DFT results

NaLiNi(PO4)F (space group P2_1/c) | r2SCAN+U | 300 K effective density of valence-band states N_V 1.5e+20 cm⁻³ | splitting between the top valence band and the next same-spin band 0.00 eV | absolute VBM↑–VBM↓ separation 0.29 eV
GdAt2Cl (space group C2/m) | r2SCAN+rVV10 | 300 K effective density of valence-band states N_V 2.9e+19 cm⁻³ | splitting between the top valence band and the next same-spin band 0.42 eV